DFT results

1. Nb3V5O20 (space group P4): DFT (r2SCAN) total spin moment 0.00 μB/formula unit
2. CaMo2O4 (space group I4_1/amd, #141): LDA+U net magnetic moment per formula unit 0.00 μB
3. SrMoO4 (space group I4_1/amd, #141): DFT (r2SCAN) total magnetic moment per formula unit 0.00 μB
4. Nb3V (space group Cmcm, #63): DFT (r2SCAN) total spin moment 0.00 μB/formula unit
5. Zr2GeO6 (space group P2/c, #13): DFT (r2SCAN) net moment per formula unit 0.00 μB
6. BaCd(SeO3)2 (space group Pnma, #62): DFT (r2SCAN) net magnetic moment per formula unit 0.00 μB
7. Cr2Se3 (space group P-31c, #163): DFT (r2SCAN) net magnetic moment 6.0 μB per formula unit
8. Hf2VSe4Te2 (space group P3m1): rVV10 (remark: another spin order may be lower) net magnetic moment 1.19 μB/formula unit
9. CsBaZr2O6 (space group Fm-3m, #225): DFT (r2SCAN) net moment per formula unit 1.0 μB
10. La3AlO (space group Pm-3m): r2SCAN+rVV10 total magnetic moment 0.00 μB per formula unit
11. CsNiO2 (space group Cmcm, #63): r2SCAN+rVV10 (remark: the magnetic order is undecided) total spin moment 0.00 μB/formula unit
12. Sc3CoAl4 (space group Im-3m): MS-B86bl (remark: another spin order may be lower) total spin moment per formula unit 2.15 μB